At the r2SCAN level, Ga2GeO5 [Pnnm] (at 600 K) shows a κ$_{L}$ of 1.9 W/m·K, a k$_{L}$ (no isotope scattering) of 2.0 W/m·K, a κ$_{ph}$ with boundary scattering for 100 nm grains of 1.8 W/m·K, a lattice component of thermal diffusivity of 0.64 mm²/s, a C$_{V}$ per unit volume of 3.05 MJ/(m³ K) and a C$_{v}$-weighted anharmonic phonon linewidth as % of frequency of 7.2.